{"formula": "Ag5Cu intermetallic", "case": "film, in (010) orientation,, about 8 Å thick ({11-20} on the underlying hexagonal axes), with Zn for the outermost Ag", "xc": "BEEF-vdW", "density of states within about 0.2 eV of the Fermi energy [states/eV per atom]": 0.352}
{"formula": "Cr8Co intermetallic", "sg": "I4/mmm", "case": "+3% biaxial strain in the (001) plane", "xc": "DFT (PBEsol)", "density of states within about 0.2 eV of the Fermi energy [states/eV per atom]": 1.013, "spin polarisation of the electronic states near the Fermi level [%]": 14.27, "maximum site-projected spin moment [μ_B]": 1.354, "strain energy [meV atom⁻¹]": 29.84, "⟨σ_∥⟩ (tension positive) [GPa]": 13.96}
{"formula": "Ti2S3Se", "sg": "P3m1", "xc": "vdW-DF-cx", "density of states within about 0.2 eV of the Fermi energy [states/eV per atom]": 0.547}
{"formula": "YScSe (yttrium scandium selenide)", "sg": "P4/nmm", "case": "-1.6% biaxial strain in the (001) plane", "xc": "DFT-LDA", "density of states within about 0.2 eV of the Fermi energy [states/eV per atom]": 0.811}
{"formula": "Ag2BC2", "sg": "I4/mmm", "case": "on the lattice of Mg2BC2", "xc": "optB86b-vdW", "density of states within about 0.2 eV of the Fermi energy [states/eV per atom]": 0.556}
{"formula": "Ag4Ru5", "sg": "I4/mmm", "xc": "DFT (PBEsol)", "density of states within about 0.2 eV of the Fermi energy [states/eV per atom]": 0.861}
{"formula": "Ag2CuAsTe4", "sg": "I-4", "case": "+2% biaxial strain in the (110) plane", "xc": "DFT-LDA", "density of states within about 0.2 eV of the Fermi energy [states/eV per atom]": 0.412, "strain energy [meV atom⁻¹]": 5.504, "⟨σ_∥⟩ (tension positive) [GPa]": 1.390}
{"formula": "CaGa2Al2 intermetallic", "sg": "P4/nmm", "xc": "BEEF-vdW", "density of states within about 0.2 eV of the Fermi energy [states/eV per atom]": 0.231}
{"formula": "ZrCo3B (zirconium cobalt boride)", "sg": "Pm-3m", "xc": "BEEF-vdW", "remark": "doubtful: the average over energy may be far from the value at the Fermi level itself, and can even change the other way", "density of states within about 0.2 eV of the Fermi energy [states/eV per atom]": 0.250}
{"formula": "CaSi2", "sg": "I41/amd", "xc": "v2-sregTM", "density of states within about 0.2 eV of the Fermi energy [states/eV per atom]": 0.254}
{"formula": "Fr2WBr6 (francium tungsten bromide)", "sg": "Fm-3m", "case": "(111) slab, 6.2 Å film", "xc": "r²SCAN+rVV10", "density of states within about 0.2 eV of the Fermi energy [states/eV per atom]": 1.464}
{"formula": "Mg2Y3Au3In intermetallic", "sg": "Amm2", "case": "(010) slab, 13.0 Å film", "xc": "TASK", "density of states within about 0.2 eV of the Fermi energy [states/eV per atom]": 0.763}
{"formula": "Cu6MgAl intermetallic", "sg": "P-6m2", "case": "on the lattice of Cu6ZnAl", "xc": "r²SCAN+D4", "density of states within about 0.2 eV of the Fermi energy [states/eV per atom]": 0.300}
{"formula": "Ni3Sn", "sg": "I4/mmm", "xc": "SOGGA", "density of states within about 0.2 eV of the Fermi energy [states/eV per atom]": 0.633, "average v_F [10⁵ m/s]": 3.989, "Drude ħω_p (rms average over x, y and z) [eV]": 5.109, "intraband plasma frequency ω_p (E ∥ ab) [eV]": 4.357, "bare c-axis plasma frequency ω_p,c [eV]": 6.351, "orientationally averaged ρλ figure of merit [10⁻¹⁶ Ω m²]": 9.211}
{"formula": "CaFeC", "sg": "P4/nmm", "case": "(100) surface, 12.0 Å film", "xc": "mBEEF", "density of states within about 0.2 eV of the Fermi energy [states/eV per atom]": 0.502}
{"formula": "Ba2LuWO6 (barium lutetium tungsten oxide)", "sg": "P4/mmm", "case": "+2% uniaxial strain along [100]", "xc": "r2SCAN meta-GGA", "density of states within about 0.2 eV of the Fermi energy [states/eV per atom]": 0.211, "strain energy [meV atom⁻¹]": 3.386, "uniaxial stress σ (positive in tension) [GPa]": 4.182}
{"formula": "TiNbPd8 intermetallic", "sg": "P4/m", "xc": "r2SCAN meta-GGA", "density of states within about 0.2 eV of the Fermi energy [states/eV per atom]": 0.841}
{"formula": "LaTaNbIr2", "sg": "I-4m2", "xc": "M11-L", "density of states within about 0.2 eV of the Fermi energy [states/eV per atom]": 0.655}
{"formula": "Pd7GaAs2", "sg": "I4/mmm", "case": "(100) surface, 7.9 Å film", "xc": "DFT (PBEsol)", "density of states within about 0.2 eV of the Fermi energy [states/eV per atom]": 0.413}
{"formula": "Si2Ge3C", "sg": "Imm2", "case": "-0.5% biaxial strain in the (001) plane", "xc": "GFN1-xTB (tight binding)", "density of states within about 0.2 eV of the Fermi energy [states/eV per atom]": 0.030, "strain energy [meV atom⁻¹]": 0.454, "⟨σ_∥⟩ (tension positive) [GPa]": -0.688}
{"formula": "CaLaAuCu intermetallic", "sg": "F-43m", "xc": "HSEsol", "density of states within about 0.2 eV of the Fermi energy [states/eV per atom]": 0.531, "average v_F [10⁵ m/s]": 5.939}
{"formula": "Sc3CAs(100) surface", "sg": "Cmcm", "case": "7.1 Å film", "xc": "SOGGA", "density of states within about 0.2 eV of the Fermi energy [states/eV per atom]": 0.905}
{"formula": "Sn6Si3C", "sg": "I-4m2", "case": "at 4 GPa", "xc": "DFT-LDA", "density of states within about 0.2 eV of the Fermi energy [states/eV per atom]": 0.191}
{"formula": "Ba4NiP (barium nickel phosphide)", "sg": "P2/m", "case": "on the lattice of Ba4PtP", "xc": "r2SCAN meta-GGA", "density of states within about 0.2 eV of the Fermi energy [states/eV per atom]": 0.646}
{"formula": "Ru2Pt3Ag intermetallic", "sg": "P4/mmm", "case": "on the lattice of Ru2Ni3Ag", "xc": "DFT-LDA", "density of states within about 0.2 eV of the Fermi energy [states/eV per atom]": 0.965}
{"formula": "D03 Cu3Al", "case": "+1% uniaxial strain along [001]", "xc": "DFT (PBEsol)", "density of states within about 0.2 eV of the Fermi energy [states/eV per atom]": 0.266, "average v_F [10⁵ m/s]": 11.76}
{"formula": "Gd3S2F4", "sg": "I4/mmm", "case": "+1.5% uniaxial strain along [001]", "xc": "HSE06 hybrid DFT", "density of states within about 0.2 eV of the Fermi energy [states/eV per atom]": 0.153, "spin polarisation of the electronic states near the Fermi level [%]": 51.94, "maximum site-projected spin moment [μ_B]": 7.032, "strain energy [meV atom⁻¹]": 1.434, "uniaxial stress σ (positive in tension) [GPa]": 1.697}
{"formula": "Hf2AgGa intermetallic", "sg": "Fm-3m", "xc": "r²SCAN+rVV10", "density of states within about 0.2 eV of the Fermi energy [states/eV per atom]": 0.376, "average v_F [10⁵ m/s]": 2.581}
{"formula": "Nb2RuCo3 intermetallic", "sg": "R-3m", "xc": "WC", "density of states within about 0.2 eV of the Fermi energy [states/eV per atom]": 1.518}
{"formula": "Hf4Ru intermetallic", "sg": "I4/m", "xc": "HSE06 hybrid DFT", "density of states within about 0.2 eV of the Fermi energy [states/eV per atom]": 0.869}
{"formula": "AuCu3Hg4 intermetallic", "sg": "P4/mmm", "xc": "DFT-LDA", "density of states within about 0.2 eV of the Fermi energy [states/eV per atom]": 0.286}
{"formula": "Mo4AuGeC2", "sg": "P-6m2", "case": "-0.8% uniaxial strain along [11-20]", "xc": "MS0", "density of states within about 0.2 eV of the Fermi energy [states/eV per atom]": 0.540}